First-principles data

L12 PdAu3 [#221]
functional: EAM (force field)
volume of the conventional unit cell: 65.57 Å³
number of atoms in the cell: 4

bcc potassium metal
functional: rev-vdW-DF2
cell volume V (2 atoms): 147.2 Å³

monoclinic lutetium tantalum oxide (LuTa3O9) [#11]
functional: HSE06
cell volume (Z = 2): 317.2 Å³

LiBiSnI6 [P312]
functional: r2SCAN+rVV10
unit cell volume (9 atoms): 346.4 Å³

orthorhombic FeAsO4 (ferric arsenate) [#20]
functional: r²SCAN
volume of the unit cell (24 atoms): 387.8 Å³
volume per atom: 16.16 Å³

orthorhombic Ag1 Au1 Cu2 Si4 Sr2 [#21]
functional: HSE06
cell volume: 376.7 Å³
number of formula units Z: 2

monoclinic B2 Ge1 P2 Si3 [#5]
functional: MACE-MPA-0 (machine-learned potential)
unit cell volume: 246.9 Å³
number of atoms in the cell: 16
volume per atom: 15.43 Å³

trigonal Ba2 Ca1 Nb1 O9 Sr1 Ta1 [#156]
functional: r²SCAN
volume of the conventional unit cell: 229.8 Å³
number of formula units Z: 1

orthorhombic palladium copper telluride (Pd4CuTe) [#63]
functional: r²SCAN
unit cell volume (Z = 4): 373.7 Å³
volume per atom: 15.57 Å³

tetragonal zinc aluminum tantalum nitride (Zn2AlTaN4) [#82]
functional: HSE06
volume of the unit cell: 192.5 Å³
number of formula units Z: 2

antiperovskite Mn3HgN [#221]
functional: LDA
remark: not the ground state; doubtful
conventional cell volume (5 atoms): 55.40 Å³
volume per atom: 11.08 Å³

tetragonal lithium scandium gold silicide (LiScAuSi2) [#119]
functional: r²SCAN
conventional cell volume: 161.1 Å³
number of formula units Z: 2

Ni4BeAs [Pmc21]
functional: r²SCAN
cell volume V (Z = 2): 126.6 Å³

SrY2S4 [Cmcm]
functional: r2SCAN+rVV10
unit-cell volume: 686.3 Å³
number of atoms in the cell: 28
volume per atom: 24.51 Å³

GeSi2N4 [Fd-3m]
functional: PBEsol
unit cell volume (Z = 8): 492.2 Å³

anatase (titania)
functional: r²SCAN
cell volume: 137.5 Å³
number of atoms in the cell: 12
volume per atom: 11.46 Å³

monoclinic Ca4 S1 Se7 Si2 [#6]
functional: r²SCAN
cell volume: 358.5 Å³
number of formula units Z: 1
volume per atom: 25.61 Å³

triclinic H3 Mo1 O3 [#1]
functional: PBE
volume of the conventional unit cell: 114.8 Å³
number of formula units Z: 2

monoclinic copper zinc oxide (CuZn3O4) [#12]
functional: LDA
cell volume V (16 atoms): 150.8 Å³

tetragonal Ba2 Ge2 Ni1 O7 [#113]
functional: PET-OMat-S (machine-learned potential)
volume of the unit cell: 406.1 Å³
number of atoms in the cell: 24
volume per atom: 16.92 Å³

cubic V3Zn intermetallic [#223]
functional: r²SCAN
volume of the unit cell: 110.2 Å³
number of formula units Z: 2

tetragonal magnesium silver tin telluride (MgAg2SnTe4) [#82]
functional: rev-vdW-DF2
volume of the conventional unit cell (Z = 2): 537.7 Å³

ScCuSnS3 [Cmc21]
functional: LC-ωPBE
cell volume V: 479.1 Å³
number of formula units Z: 4

InTe2Se [P21/m]
functional: r2SCAN+rVV10
cell volume (8 atoms): 238.9 Å³

cubic barium scandium protactinium oxide (Ba2ScPaO6) [#225]
functional: r²SCAN
unit cell volume (Z = 4): 627.2 Å³

tetragonal silver gallium aluminum sulfide (AgGaAl4S8) [#111]
functional: HSE06
unit cell volume (Z = 1): 307.0 Å³
volume per atom: 21.93 Å³

trigonal cesium yttrium scandium selenide (Cs2YScSe4) [#164]
functional: PBEsol
unit cell volume: 237.4 Å³
number of atoms in the cell: 8

tetragonal rubidium thallium palladium iodide (RbTlPdI4) [#123]
functional: vdW-DF-cx
cell volume V: 580.2 Å³
number of formula units Z: 2
volume per atom: 41.44 Å³

orthorhombic Br5 Cl1 Zr2 [#38]
functional: HSE06+D3(BJ)
unit-cell volume: 462.5 Å³
number of formula units Z: 2

trigonal Cd4 Mg2 Se3 Te3 [#156]
functional: PBE
cell volume (Z = 1): 389.7 Å³

monoclinic Al2 As2 Ga2 P1 Sb1 [#6]
functional: PET-OMat-S (machine-learned potential)
volume of the conventional unit cell: 195.2 Å³
number of formula units Z: 1

monoclinic ordered CdSe0.25Te0.75 [#6]
functional: r²SCAN
cell volume V: 268.7 Å³
number of atoms in the cell: 8